When monoclinic RbMnIBr<sub>2</sub> [P2<sub>1</sub>/m] is calculated with r2SCAN+U+rVV10, the main component V<sub>zz</sub> of the EFG tensor at Rb is 2.47 ×10²¹ V/m², the Rb quadrupolar asymmetry parameter η<sub>Q</sub> is 0.06, the magnitude of C<sub>Q</sub>(Rb) is 7.98 MHz, the maximum rubidium nuclear quadrupole resonance (NQR) frequency is 3.99 MHz, the main component V<sub>zz</sub> of the EFG tensor at Mn is 5.80 ×10²¹ V/m² and the Mn quadrupolar asymmetry parameter η<sub>Q</sub> is 0.70.